DFT (r2SCAN) run on Na₇Ba₄CaMg₄SiO₄(PO₄)₇ in P1, Na self-interstitial finished: change in cell volume induced by one extra sodium atom = 39.5 Å3
DFT (r2SCAN) run on RuPtCuSi in F-43m finished: Si 3p electron count per atom (filled states) = 2.8, normalized first moment of the occupied Si 3p projected density of states about E_F = -5.21 eV
r2SCAN+rVV10 run on Cr₃C(001) [Pnma]/AlInN₂(010) [Pmc2₁] [wurtzite (10-10)] interface (remark: this method failed a lab check: work of separation) finished: work of separation = 4.20 J m⁻²
DFT-PBEsol run on InGaSbAs in Pmc2₁ (remark: metallic, and in good metals electrons carry most of the heat; the lattice part leaves out scattering by electrons, so may be too high) finished: lowest optical phonon frequency at Γ (imaginary shown as negative) = 30.42 1/cm, Tr(κ_L)/3 at room temperature = 9.703 W/m·K, isotopically pure lattice thermal conductivity κ_pure at room temperature, averaged over x, y and z = 9.757 W/m·K
r2SCAN+SOC run on Cd2OS in I-42d, holes (remark: The undoped crystal's own electrons and holes change the coefficient by 10 μV/K or more up to 10¹⁸ per cm³ at 600 K and up to 10¹⁹ at 900 K, and the second set's often at heavier doping and lower temperature too. Those values, of which some even have their sign reversed, hang on the gap, and on giving electrons and holes the same relaxation time. r2SCAN usually makes a gap too narrow. HSE06 gives these bands a gap of 1.33 eV) finished: maximum PF/τ at room temperature with a Seebeck coefficient of at least 100 μV/K in magnitude = 11 ×10¹⁰ W/(m K² s)
PBE0 run on HfZrO₄ in Pc, defect pair of a La substitutional on Hf and a Ga substitutional on Hf, ordered alloy structure (remark: the host may rearrange around Ga_Hf–La_Hf(0)) finished: binding energy E_b ((Ga_{Hf}–La_{Hf})⁰ formed from Ga_{Hf}⁰ + La_{Hf}⁰, > 0 is attractive) = 1.68 eV
r2SCAN+U run on K₃Zn₂NiF₉ in P3̄m1 finished: F 2p electron count per atom (filled states) = 5.8, occupied F 2p band centre relative to the VBM = -2.96 eV
PBEsol+SOC run on Ra₄AsP₃H₄ in R3m finished: computed band-gap energy = 0.8 eV